Simulation summary

Ba6Ni5O15(01-12) (R32), O termination above Ni, from the bulk band edges by r²SCAN+U → E_vac − E_VBM 4.67 eV
AgPdRhO4(0 0 1) (Imma), Ag termination above 2 O, from the bulk band edges by r2SCAN meta-GGA → E_vac − E_VBM 5.29 eV
HgZn3S4 (Pmn21), (100) surface, ending in HgZnS2 over S, from the bulk band edges by HSE06 hybrid DFT → E_vac − E_VBM 6.44 eV
CdAlSbSe(11-20) (R3m) by r2SCAN meta-GGA → E_vac − E_VBM 5.36 eV
Y2ZnSe4(1 1 1) (Fd-3m), a half-occupied layer of Y termination above Zn, from the bulk band edges by HSE06 hybrid DFT → E_vac − E_VBM 4.92 eV
monoclinic InVO4 (C2/m), (010) surface, ending in 2 O (out of 6 O) over In, half a plane of V, 4 O (out of 6 O) and In2V2O4, from the bulk band edges by r2SCAN meta-GGA → E_vac − E_VBM 7.25 eV
GeSiTe3(0 0 1) (P-1) by r2SCAN meta-GGA → E_vac − E_VBM 5.55 eV
barium calcium carbonate(1 0 -1) (P21/m), O termination above BaCO, from the bulk band edges by HSE06 hybrid DFT → E_vac − E_VBM 6.71 eV
ZrSe2S (P21/m), (100) surface, ending in Se over Zr, from the bulk band edges by HSE06 hybrid DFT → E_vac − E_VBM 5.75 eV
potassium hypophosphite(0 0 1) (C2/c), H termination above O, from the bulk band edges by HSE06 hybrid DFT → E_vac − E_VBM 6.92 eV
InGa2As3(1 1 0) (C2221), thickness t = 11.0 Å by HSE06 hybrid DFT → E_vac − E_VBM 4.89 eV
Ag2CdP2S6 (C2/c), nanosheet, layer count 1 by r²SCAN+D3(BJ) → E_vac − E_VBM 6.32 eV